## tetragonal Zr2La2O5Te2 in I4/mmm
r2SCAN+rVV10 results
bulk modulus: 63 GPa

## orthorhombic Al10Rh2La in Cmcm
DFT-r2SCAN results
bulk modulus: 117 GPa

## cubic Ag2Pd6B in Fm-3m
PET-MAD-S 1.6 (machine-learned potential) results
bulk modulus: 141 GPa

## monoclinic ZrY2C2N in C2/m
DFT-PBEsol results
bulk modulus: 173 GPa